Formula & Symmetry & System & Theory & Remark & Result \\
\hline
sodium zinc nickel oxide Na$_2$ZnNiO$_4$ & #10 & - & HSE06 & - & computed band-gap energy 1.10 eV \\
Cs2HfS3 & Cmcm & - & HSE06 & - & computed E$_g$ (direct) 2.98 eV; computed energy gap including spin-orbit interaction 2.98 eV \\
KCd$_{13}$ intermetallic & #226 & - & r2SCAN & - & second-order elastic constant C$_{11}$ 98.9 GPa; second-order elastic constant C$_{12}$ 25.2 GPa; second-order elastic constant C$_{44}$ 26.5 GPa \\
ordered In$_{0.5}$Ga$_{0.5}$AlO$_3$ & #15 & holes & HSE06+SOC & - & thermopower at room temperature for a doping level of 1e+18 cm⁻³ 629 uV/K; thermopower at room temperature for a doping level of 1e+19 cm⁻³ 432 uV/K; thermopower at room temperature for a doping level of 1e+20 cm⁻³ 243 uV/K; thermopower at room temperature for a doping level of 1e+21 cm⁻³ 88 uV/K \\
CsF$_3$H$_2$ & #19 & - & r2SCAN & - & electron–LO-phonon coupling constant α$_e$ 5.60; effective LO phonon energy ħω_LO 37 meV \\
Be2SeS & I-42d & (110) surface, ending in Be2SeS over Be2SeS, from the bulk band edges & HSE06 & - & surface EA 3.03 eV \\
O$_5$Te$_2$Tl$_2$ & #14 & - & r2SCAN+rVV10 shifted to the HSE06 gap & - & refractive index in the long-wavelength limit 2.28; high-frequency relative permittivity 5.22; index of refraction at 589 nm 2.39; birefringence in the long-wavelength limit 0.143; birefringence at a wavelength of 589 nm 0.173; Abbe value 16 \\
rubidium plutonium oxide Rb$_2$PuO$_3$ & #12 & - & r2SCAN+U & - & computed E$_g$ (direct) 1.60 eV; computed energy gap including spin-orbit interaction 1.38 eV \\
FeRh7 & Fm-3m & - & r2SCAN & - & nearest-neighbour Fe–Rh distance 2.68 angstrom; smallest rhodium–rhodium separation d$_{min}$ 2.68 angstrom \\
K2In2B2P4O16(OH)2 & P-1 & - & r2SCAN & - & compression modulus 60 GPa \\
iron selenide FeSe$_2$ & #12 & - & r2SCAN & - & average of the 6 shortest interatomic distances from the Fe site 2.381 angstrom \\
SrRhIrGa2 & I-4m2 & - & r2SCAN & metallic, and in good metals electrons carry most of the heat & Pugh's ductility index (B/G) 1.87; P-wave velocity V$_P$ 4.14 km/s; transverse wave speed c$_T$ 2.31 km/s; v$_m$ 2.57 km/s; θ$_{Debye}$ 286 K; minimum lattice thermal conductivity 0.68 W/(m K) \\
BaPdPt$_2$Ga$_4$ intermetallic & #166 & - & r2SCAN & - & cell volume per atom 19.6 Å3/atom \\
ordered CuIn$_{0.5}$Al$_{0.5}$Te$_2$ & #121 & Vac$_\text{In}$, in the growth that favours it most & r2SCAN+rVV10 with HSE06 band edges & further charges may be stable & E$_f$(q = 0, E$_F$ = E$_{VBM}$) 2.25 eV; E$_f$(q = -1, E$_F$ = E$_{VBM}$) 2.31 eV; E$_f$(q = -2, E$_F$ = E$_{VBM}$) 2.68 eV; E$_f$(q = -3, E$_F$ = E$_{VBM}$) 3.38 eV \\
C$_{18}$H$_{18}$Cl$_2$N$_2$O$_2$ & #2 & - & r2SCAN+rVV10 & - & average net Bader charge per C atom 0.10 e; average net Bader charge per H atom 0.20 e; average net Bader charge per O atom -1.23 e; average net Bader charge per N atom -1.20 e; average net Bader charge per Cl atom -0.29 e \\
LaHfRh2 & Cmcm & - & r2SCAN & - & Rh 4d PDOS per atom integrated over occupied states 8.3; centroid of the occupied Rh 4d PDOS (E$_F$ = 0) -2.71 eV \\
monolayer PtSe$_2$/Td-WTe$_2$ & - & - & r2SCAN+rVV10 & - & unrelaxed separation energy per unit area 0.257 J m-2; interlayer distance 3.408 angstrom; contact work function 4.695 eV; ΔE$_{vac}$ on adding the sheet 0.200 eV \\
Br$_2$CsF$_7$ & #14 & - & r2SCAN shifted to the HSE06 gap & - & photon energy at which the direct absorption coefficient reaches 1 μm⁻¹ 4.64 eV; computed optical absorption onset relative to E$_g$ 0.07 eV; photon energy at which the direct absorption coefficient reaches 10 μm⁻¹ 5.99 eV; direct contribution to the absorption coefficient at 589 nm 0.00 per μm; ideal solar conversion efficiency of a 0.5 micron thick PV cell without phonon-assisted absorption 0.0 % \\
zinc-blende BN & - & Vac$_\text{N}$-H$_\text{i}$ associate & HSE06 & the atom fills the vacancy; v_N–H_i can rearrange into a lower defect & E(+2/+1) - E$_{VBM}$ 3.14 eV; E$_{CBM}$ - E(+2/+1) 2.66 eV \\
O$_6$PdSrTe (11$\bar{2}$0) & #149 & a half-occupied layer of O termination above a half-occupied layer of O and O & r2SCAN & - & E$_{SS}$ − E$_V$ (filled surface states) 0.27 eV; energy of the lowest unoccupied surface state below the CBM 1.43 eV; direction-averaged surface stress (tensile positive) -0.1 N/m \\
ordered RuCuZn$_{1.5}$Cd$_{0.5}$ & #69 & - & PBEsol & without LO-TO splitting & ω$_{max}$(Γ) 289 cm^-1 \\
CaO$_6$Si$_2$Zn & #15 & - & r2SCAN & - & second-order elastic constant C$_{11}$ 109 GPa; second-order elastic constant C$_{12}$ 65.3 GPa; second-order elastic constant C$_{13}$ 46.4 GPa; second-order elastic constant C$_{22}$ 135 GPa; second-order elastic constant C$_{23}$ 79.8 GPa; second-order elastic constant C$_{33}$ 284 GPa \\
NbNi$_2$ intermetallic & #194 & - & SevenNet-l3i5 (machine-learned potential) & - & formation energy -0.22 eV per atom \\
Tm2Hf2O7 & P1 & (10-1) surface & HSE06, as a correction to r2SCAN & from the mean of two faces 1.9 eV apart; a learned potential puts a cut that couldn't be used 0.32 J/m² lower; 4f levels left out & surface HSE06 electron affinity 0.70 eV; surface HSE06-calculated ionization energy (IE) 6.26 eV \\
AlMgNaTe$_4$Zn (010) & #7 & - & r2SCAN & - & surface formation energy 0.17 J m-2 \\
C$_{22}$H$_{17}$P & #4 & - & r2SCAN+rVV10 shifted to the HSE06 gap & - & computed optical absorption onset relative to E$_g$ 0.06 eV; photon energy at which the direct absorption coefficient reaches 10 μm⁻¹ 2.61 eV; direct contribution to the absorption coefficient at 589 nm 0.00 per μm; ideal solar conversion efficiency of a 0.5 micron thick PV cell without phonon-assisted absorption 10.2 % \\
Hf$_2$ZrCo$_3$ intermetallic & #65 & - & r2SCAN & - & product of resistivity and electron mean free path along the least favourable axis 15.7 ×10⁻¹⁶ Ω m²; degree of spin polarization of the current 52 % \\
platinum aluminum silicide Pt$_4$AlSi$_3$ & #6 & - & r2SCAN & - & Drude plasma energy ħΩ_p 4.27 eV; root mean square (RMS) electron velocity on the Fermi surface 7.36 ×10⁵ m/s; ρ·λ 20.7 ×10⁻¹⁶ Ω m²; lowest plasma frequency ω$_p$ 3.73 eV; largest principal plasma frequency 4.81 eV; ρλ product along the best axis 17.1 ×10⁻¹⁶ Ω m² \\
iron cobalt germanide Fe$_3$Co$_3$Ge$_2$ & #47 & - & r2SCAN & - & magnetic moment 1.43 μ_B/atom \\
SrPtZn$_2$Ga intermetallic & #44 & - & r2SCAN & - & density of states at the Fermi energy 0.38 per eV per atom \\
AsGeNi (110) & #31 & - & RPBE & on (110), next to Ni & DFT-RPBE H$_2$ dissociation barrier starting from the gas-phase molecule 0.75 eV; H$_2$ dissociation TS energy (RPBE) 0.75 eV \\
Al$_4$O$_8$Si & #12 & Mg$_\text{Al}$, site 4i at 0.24 0 0.64, in the growth that favours it most & r2SCAN with HSE06 band edges & further charges may be stable & E$_f$(q = 0, E$_F$ = E$_{VBM}$) 1.56 eV; E$_f$(q = -1, E$_F$ = E$_{VBM}$) 3.20 eV \\